First-principles data

rock-salt AgCl [Fm-3m] | r2SCAN meta-GGA | electronic permittivity by r2SCAN 4.63 [experimental value: electronic permittivity 4 (table mostly at 300 K)]
Hg2Ge2O5 [C2, monoclinic] | r2SCAN meta-GGA | electronic permittivity by r2SCAN 3.34
MgIn2F4 [I4/mmm] | r2SCAN meta-GGA | electronic permittivity by r2SCAN 4.09
InAlP2 [P1] | r2SCAN meta-GGA | electronic permittivity by r2SCAN 8.29
matlockite-type bismuth oxyiodide | r2SCAN meta-GGA | electronic permittivity by r2SCAN 6.86
Cu2MgGeSe4 [Pc, monoclinic] | r2SCAN meta-GGA | electronic permittivity by r2SCAN 9.05
KMgBi [P4/nmm] | r2SCAN meta-GGA | electronic permittivity by r2SCAN 8.03
Na2SrSnSe4 [Fmm2] | r2SCAN meta-GGA | electronic permittivity by r2SCAN 5.57
lithium tetrahydroberyllate [I41/a, tetragonal] | r2SCAN meta-GGA | electronic permittivity by r2SCAN 2.67
Rb2Cd2TeO6 [C2/m, monoclinic] | r2SCAN meta-GGA | electronic permittivity by r2SCAN 3.28
zircon-type LuPO4 [I41/amd] | r2SCAN meta-GGA | electronic permittivity by r2SCAN 3.17
Li2PbGeS4 [I-42m, tetragonal] | r2SCAN meta-GGA | electronic permittivity by r2SCAN 6.70
Na2Ca3AgAs3 [Amm2, orthorhombic] | r2SCAN meta-GGA | electronic permittivity by r2SCAN 8.85
Ca3C3Cl2 [C2/m] | r2SCAN meta-GGA | electronic permittivity by r2SCAN 4.33
K4MgH6 [R-3c] | r2SCAN meta-GGA | electronic permittivity by r2SCAN 2.78
hexagonal barium chloride | r2SCAN meta-GGA | electronic permittivity by r2SCAN 3.08
MgInGaTe4 [I-4, tetragonal] | r2SCAN meta-GGA | electronic permittivity by r2SCAN 7.35
RbNa2Nb3O9 [P3c1, trigonal] | r2SCAN meta-GGA | electronic permittivity by r2SCAN 4.88
RbSc(HPO3)2 [P-3m1, trigonal] | r2SCAN meta-GGA | electronic permittivity by r2SCAN 2.50
CsCl-type rubidium hydride | r2SCAN meta-GGA | electronic permittivity by r2SCAN 3.05
ZnGa2TiN4 [I-42m, tetragonal] | r2SCAN meta-GGA | electronic permittivity by r2SCAN 6.41
cesium silver bismuth chloride [P-3m1, trigonal] | r2SCAN meta-GGA | electronic permittivity by r2SCAN 3.26
copper zinc silicon sulfide [Pmn21, orthorhombic] | r2SCAN meta-GGA | electronic permittivity by r2SCAN 6.73
K5Se3 [I4/m, tetragonal] | r2SCAN meta-GGA | electronic permittivity by r2SCAN 3.62